Calculated properties

Task: estimate the DFT (PBEsol) result for orthorhombic MgLaAuZn (Imm2).
Answer: cell volume (8 atoms) 173.8 Å³

Q: What does DFT (r2SCAN) give for orthorhombic La3Pd2Al9 (Immm)?
A: The cell volume V is 571.8 Å³ and the number of formula units Z is 2.

Task: estimate the DFT (PBEsol) result for NaCaNi4In4 (P-1).
Answer: cell volume V (Z = 1) 195.1 Å³

Q: What does r²SCAN+U give for orthorhombic FeMoF7 (Imma)?
A: The unit cell volume (36 atoms) is 553.7 Å³.

Q: What does DFT (r2SCAN) give for orthorhombic CsGdCdSe3 (Cmcm)?
A: The unit cell volume is 781.2 Å³ and the number of formula units Z is 4.

Task: estimate the DFT (r2SCAN) result for tetragonal Ca2Pt3AgGe4 (P-4m2).
Answer: unit cell volume 191.5 Å³ and number of atoms in the cell 10

Task: estimate the r²SCAN+U result for monoclinic Li5Ni2SbO8 (C2/m).
Answer: conventional cell volume (32 atoms) 282.6 Å³

Task: estimate the r²SCAN+rVV10 result for orthorhombic HfSnO4 (Pca21).
Answer: volume of the conventional unit cell (24 atoms) 287.3 Å³

Task: estimate the DFT (r2SCAN) result for tetragonal Ca2Au4InAl3 (P-4m2).
Answer: unit-cell volume 210.0 Å³ and number of formula units Z 1

Q: What does DFT (r2SCAN) give for tetragonal Na2SrSi4 (I-42m)?
A: The unit cell volume is 358.3 Å³, the number of formula units Z is 2 and the volume per atom is 25.59 Å³.

Task: estimate the DFT (PBEsol) result for rhombohedral TiBiFe2O6 (R3) (remark: not the ground state).
Answer: volume of the conventional unit cell (hexagonal axes, Z = 3) 344.5 Å³

Task: estimate the LAK result for cubic BaSrFeH6 (F-43m).
Answer: volume of the unit cell (Z = 4) 463.1 Å³ and volume per atom 12.86 Å³

Q: What does DFT-LDA give for Zr3Cu2 (I4/mmm)?
A: The unit cell volume is 171.4 Å³ and the number of atoms in the cell is 10.

Q: What does DFT (r2SCAN) give for cubic Cs2AgRhCl6 (Fm-3m)?
A: The volume of the unit cell is 1058 Å³ and the number of formula units Z is 4.

Task: estimate the hybrid DFT (HSE06) result for Ti2MoNi (P4/mmm).
Answer: cell volume 58.24 Å³ and number of atoms in the cell 4

Task: estimate the DFT (r2SCAN) result for CrPd2Si3 (Pmc21).
Answer: volume of the unit cell 164.2 Å³, number of formula units Z 2 and volume per atom 13.68 Å³